DFT results

ordered Ge₀.₇₅Sn₀.₂₅O₂ (space group C2/m, monoclinic) by rigid-ion Morse (force field) -> volume of the unit cell (24 atoms) 240.0 Å³
La2ScNiPt2C4 (space group Pmm2) by DFT (r2SCAN) -> volume of the unit cell (Z = 6) 960.6 Å³
LiFeSn4 (space group I4/mcm) by DFT (PBE) -> volume of the unit cell 499.2 Å³, number of atoms in the cell 24
LiSO3Cl (space group C2/m) by DFT (r2SCAN) -> volume of the unit cell 412.6 Å³, number of formula units Z 4
MoSn₃S₇Te (space group R3m, rhombohedral) by DFT (PBE) -> volume of the unit cell (hexagonal axes) 908.0 Å³, number of formula units Z 3, volume per atom 25.22 Å³
Bi₂Sb₄O₈Te (space group P-1, triclinic) by DFT (r2SCAN) -> volume of the unit cell (15 atoms) 316.7 Å³, volume per atom 21.11 Å³
V₄PtAu₅N₂ (space group P-6m2, hexagonal) by DFT (r2SCAN) -> volume of the unit cell (12 atoms) 166.0 Å³, volume per atom 13.83 Å³
cubic RbCdCl3 (space group Pm-3m) by DFT (PBEsol) -> volume of the unit cell (Z = 1) 138.8 Å³
VCl3 (space group C2/m) by r2SCAN+D3(BJ) -> volume of the unit cell (Z = 4) 361.5 Å³
TlGeSbBr₆ (space group P312, trigonal) by DFT (PBEsol) -> volume of the unit cell 314.5 Å³, number of formula units Z 1
Ni₃Rh₂Ir₂ (space group C2/m, monoclinic) by DFT (r2SCAN) -> volume of the unit cell (Z = 2) 176.7 Å³
Sc₃In₂GaN₆ (space group P3m1, trigonal) by DFT (PBEsol) -> volume of the unit cell (Z = 1) 136.2 Å³
ZrTiGe₂ (space group R-3m, rhombohedral) by rev-vdW-DF2 -> volume of the unit cell (hexagonal axes) 228.5 Å³, number of formula units Z 3
Cd7Pb2 (space group R-3m) by DFT (r2SCAN) -> volume of the unit cell (hexagonal axes) 1345 Å³, number of formula units Z 6, volume per atom 24.90 Å³
Ti₃Se₂S₄ (space group C2/m, monoclinic) by DFT (LDA) -> volume of the unit cell 326.7 Å³, number of formula units Z 2, volume per atom 18.15 Å³
GeSi3O8 (space group P2/m) by DFT (PBEsol) -> volume of the unit cell 98.91 Å³, number of formula units Z 1